Computed values

DFT (PBEsol) run on Pt2GeSi (#14) finished: cell volume V = 249.3 Å³, number of formula units Z = 4, volume per atom = 15.58 Å³
HSE06 hybrid DFT run on Ba2GdInTe5 (#36) finished: cell volume V (Z = 4) = 1338 Å³
PET-OMat-S (machine-learned potential) run on La2Zn5Sn3 (P-4m2) finished: cell volume V (Z = 1) = 234.4 Å³, volume per atom = 23.44 Å³
HSE06 hybrid DFT run on RuGa2 (#70) finished: cell volume V = 335.4 Å³, number of formula units Z = 8